First-principles data

[r2SCAN+U] Zn5Co19O32 (R3m, rhombohedral): V/N = 9.4 Å³/atom
[r2SCAN+U] V0.75Pd0.25F3 (C2/c, monoclinic), random solid solution: V/N = 12.8 Å³/atom
[DFT-r2SCAN] Rb2Mo3O9(SeO3) (R3m, rhombohedral): V/N = 15.3 Å³/atom
[DFT-r2SCAN] CaLaMgSn (F-43m, cubic): V/N = 29.5 Å³/atom